Compound  Theory  Remark  Schottky barrier height for electrons [eV]  Schottky barrier height for holes [eV]
Fm-3m Rh (111)/Ia-3 Sc2O3 (100) interface  r²SCAN+rVV10 with HSE06 band edges  this method failed a lab check: a barrier's change between two metals on one substrate  2.32  3.37